Simulation summary

rVV10 gives BAl3N3Sb (P3m1) a cell volume V (Z = 1) of 111.7 Å³ and a volume per atom of 13.96 Å³.